Computed values

We ran PET-OMat-S (machine-learned potential) on AlAs$_{2}$In$_{2}$N (Imm2) and found that its cell volume V is 262.8 Å³ and its number of formula units Z is 2.
We ran GGA-PBEsol on PdSb$_{2}$Ti$_{6}$ (P-62m) and found that its cell volume V (9 atoms) is 158.0 Å³.
When HfO$_{8}$Si$_{2}$Sn (P2/m) is calculated with r²SCAN+rVV10, the volume of the conventional unit cell (Z = 1) is 119.2 Å³.
When Hf$_{2}$O$_{8}$TaY (I-4m2) is calculated with LDA, the unit cell volume (24 atoms) is 314.5 Å³ and the volume per atom is 13.11 Å³.
When Ca2STe (P-6m2) is calculated with MACE-MPA-0 (machine-learned potential), the cell volume is 138.2 Å³ and the number of atoms in the cell is 4.
When vacancy-ordered double perovskite cesium hafnium chloride is calculated with GGA-PBE, the conventional cell volume (Z = 4) is 1237 Å³.
When NO$_{20}$SbW$_{5}$ (Cm) is calculated with r²SCAN+U, the unit cell volume is 716.6 Å³ and the number of atoms in the cell is 54.
When InNaSe$_{2}$ (R-3m) is calculated with SevenNet-l3i5 (machine-learned potential), the unit cell volume (hexagonal axes) is 297.4 Å³, the number of atoms in the cell is 12 and the volume per atom is 24.79 Å³.
When Cd$_{2}$HgS$_{2}$Te (I-4m2) is calculated with GGA-PBEsol, the volume of the unit cell (12 atoms) is 334.0 Å³.
When C8H12P4 (P-1) is calculated with r²SCAN+rVV10, the volume of the conventional unit cell (Z = 1) is 296.1 Å³.
We ran r²SCAN+rVV10 on MnNi$_{2}$ (Immm) and found that its volume of the unit cell (6 atoms) is 67.44 Å³.
When AgAlOSe (Pmm2) is calculated with PBE+D3(BJ), the unit cell volume (Z = 1) is 95.31 Å³ and the volume per atom is 23.83 Å³.
When CdHgS$_{2}$ (I-42d) is calculated with GGA-PBEsol, the volume of the conventional unit cell is 402.5 Å³ and the number of atoms in the cell is 16.
We ran r²SCAN+rVV10 on K$_{2}$O$_{3}$Se (P-3) and found that its conventional cell volume (12 atoms) is 220.4 Å³.
We ran GGA-PBE on TiZn2Ge (P4/mmm) and found that its unit-cell volume is 60.62 Å³ and its number of formula units Z is 1.
When AlB$_{5}$N$_{4}$P$_{2}$ (Amm2) is calculated with r²SCAN+D3(BJ), the volume of the unit cell is 284.9 Å³ and the number of atoms in the cell is 24.